Calculated properties

## CuMgScS3 (P21/m)
r²SCAN results
field gradient Vzz (Cu): 2.77 ×10²¹ V/m²
field gradient's asymmetry (Cu): 0.10
quadrupole coupling size (Cu): 14.7 MHz
highest NQR line (Cu): 7.37 MHz
field gradient Vzz (Mg): 0.83 ×10²¹ V/m²
field gradient's asymmetry (Mg): 0.60

## triclinic ScMo2O6 (P-1)
r²SCAN+U+rVV10 results
shear modulus: 96 GPa
Young's modulus: 252 GPa

## Ca2Sn(101) on a Ga3PO7(11-20) substrate
r²SCAN+rVV10 results
shortest distance across: 2.19 Å

## (1-11)-oriented triclinic Zr7N8 surface (P-1)
r²SCAN results
surface energy: 1.64 J/m2

## rhombohedral Sr6CdZr(BO3)6 (R-3)
HSE06 results
calculated least direct gap: 5.99 eV
calculated band gap with spin-orbit coupling: 5.91 eV

## monoclinic AgCuGa2Te3S (Cm), ε_biax = -1.5% in the (001) plane
r²SCAN results
lowest optical phonon at the zone centre (negative if imaginary): 40.30 cm⁻¹

## hexagonal Zr4PN3 (P63/mmc)
HSE06 results
calculated band gap: 0.00 eV

## monoclinic Sr7Os4O19 (C2/m)
r²SCAN results
volume: 13.0 Å³/atom